Computed values

* P2-NaCoO2: r2SCAN+U electron mass (in the ab plane) 1.1 m_e, electron mass (along c) 1.8 m_e
* PbFeCl5 (No. 15): r2SCAN+U+rVV10 electron mass (at 3° from a) 29 m_e, electron mass (along b) 44 m_e
* NiIn2PuO8 (No. 12): r2SCAN+U electron mass (along b) 0.62 m_e, electron mass (at 3° from the normal to the ab plane) 3.7 m_e, electron mass (at 3° from a) 9.2 m_e
* C5H9LiO2 (No. 14): r2SCAN+rVV10 electron mass (along b) 2.3 m_e, electron mass (along c) 3.8 m_e
* FrRbNaSb (P-3m1): r2SCAN+rVV10 electron mass (in the ab plane) 0.14 m_e, electron mass (along c) 0.19 m_e
* TlCrMo2O8 (No. 62): r2SCAN+U electron mass (along b) 3.3 m_e
* Sr2ScSbO6 (No. 12): r2SCAN electron mass (at 2° from the normal to the bc plane) 0.59 m_e, electron mass (along b) 0.63 m_e, electron mass (at 2° from c) 0.64 m_e
* C9H10O2 (No. 4): r2SCAN+rVV10 electron mass (at 3° from the normal to the bc plane) 2.1 m_e, electron mass (along b) 3.7 m_e, electron mass (at 3° from c) 9.2 m_e